{"formula": "In₅TlS₇", "sg": "P2₁/m, #11", "xc": "r²SCAN+rVV10", "lattice contribution to the thermal conductivity at 300 K, maximized over direction (Boltzmann equation, r2SCAN functional) [W/(m·K)]": 1.40}
{"formula": "Nb₄Zr₂Hf₂AgBa₄Rb₃O₂₄", "sg": "Cmm2, #35", "xc": "r2SCAN", "lattice contribution to the thermal conductivity at 300 K, maximized over direction (Boltzmann equation, r2SCAN functional) [W/(m·K)]": 3.00}
{"formula": "Hg₄As₃P₅", "sg": "P1, #1", "xc": "r²SCAN+rVV10", "lattice contribution to the thermal conductivity at 300 K, maximized over direction (Boltzmann equation, r2SCAN functional) [W/(m·K)]": 2.03}
{"formula": "BeZn₃Te₄", "sg": "P4̄3m, #215", "case": "temperature: 300", "xc": "r2SCAN", "lattice contribution to the thermal conductivity at 300 K, maximized over direction (Boltzmann equation, r2SCAN functional) [W/(m·K)]": 15.35, "r2SCAN-BTE orientationally averaged lattice thermal conductivity at 300 K in the isotopically pure limit [W/(m·K)]": 16.21, "4ph scattering rate Γ_4ph normalised by the total rate for heat-carrying modes at 300 K (BTE with r2SCAN force constants) [%]": 14.8, "mean free path above which phonons carry half of the heat at 300 K (Boltzmann transport, r²SCAN) [nm]": 197.9, "r2SCAN-BTE κl ∥ a at 300 K [W/(m·K)]": 15.35, "b-axis κl at T = 300 K obtained by solving the BTE with the r²SCAN functional [W/(m·K)]": 15.35}
{"formula": "TaLu₃O₇", "sg": "C222₁, #20", "xc": "r2SCAN", "lattice contribution to the thermal conductivity at 300 K, maximized over direction (Boltzmann equation, r2SCAN functional) [W/(m·K)]": 2.65}
{"formula": "Mg₂CaF₆", "sg": "P3̄1m, #162", "case": "temperature: 300", "xc": "r2SCAN", "lattice contribution to the thermal conductivity at 300 K, maximized over direction (Boltzmann equation, r2SCAN functional) [W/(m·K)]": 9.56, "r2SCAN-BTE orientationally averaged lattice thermal conductivity at 300 K in the isotopically pure limit [W/(m·K)]": 8.54, "4ph scattering rate Γ_4ph normalised by the total rate for heat-carrying modes at 300 K (BTE with r2SCAN force constants) [%]": 6.9, "mean free path above which phonons carry half of the heat at 300 K (Boltzmann transport, r²SCAN) [nm]": 20.0, "r2SCAN-BTE κl ∥ a at 300 K [W/(m·K)]": 9.56, "b-axis κl at T = 300 K obtained by solving the BTE with the r²SCAN functional [W/(m·K)]": 9.56}
{"formula": "Al2SiSe", "sg": "I-42d", "xc": "r2SCAN", "lattice contribution to the thermal conductivity at 300 K, maximized over direction (Boltzmann equation, r2SCAN functional) [W/(m·K)]": 18.40}
{"formula": "chalcopyrite magnesium germanium phosphide", "xc": "r²SCAN+rVV10", "lattice contribution to the thermal conductivity at 300 K, maximized over direction (Boltzmann equation, r2SCAN functional) [W/(m·K)]": 24.88, "lattice thermal conductivity relative to bulk for a grain size of 50 nm at 300 K (dispersion-corrected r2SCAN) [%]": 31.8}